DFT results

Compound & Symmetry & Method & Result \\
\hline
Au$_8$Zn & I4/mmm, tetragonal & DFT-r2SCAN & colour CIELAB (L*) 88; colour CIELAB (a*) 5; colour CIELAB (b*) 31; colour CIELAB (C*) 31 \\
K$_2$MnIn$_2$O$_6$ & C2/m, monoclinic & r²SCAN+U & quadrupole coupling size (Mn) 6.99 MHz; highest NQR line (Mn) 1.88 MHz; field gradient Vzz (In) 8.51 ×10²¹ V/m²; field gradient's asymmetry (In) 0.03; quadrupole coupling size (In) 159 MHz; highest NQR line (In) 26.5 MHz \\